Computed values

RbGeVBr₆ (P312) was studied in r2SCAN+U+rVV10, where its conventional cell volume equals 307.1 Å³, its number of atoms in the cell equals 9 and its volume per atom equals 34.12 Å³. Within PW91, In4SbAs3 (P-43m) is found to have a cell volume of 248.1 Å³ and a number of formula units Z of 1. HfTiCu₂Ge₂ (I4mm) was studied in DFT-PBEsol, where its unit cell volume equals 179.4 Å³ and its number of atoms in the cell equals 12. Y₅In (P4/mmm) was studied in r2SCAN+rVV10, where its volume of the conventional unit cell (6 atoms) equals 184.9 Å³. Within DFT (LDA), CdSiN₂ (I4̄m2) is found to have a conventional cell volume of 142.7 Å³ and a number of formula units Z of 2. Within DFT-r2SCAN, NbCoRh (Ima2) is found to have a volume of the unit cell of 169.1 Å³ and a number of formula units Z of 4. calcium iodide (P6̄2m) was studied in mBEEF, where its unit cell volume (Z = 3) equals 326.7 Å³ and its volume per atom equals 36.30 Å³. Within DFT-r2SCAN, MnFe3Ir12 (P4/mmm) is found to have a cell volume (16 atoms) of 221.1 Å³.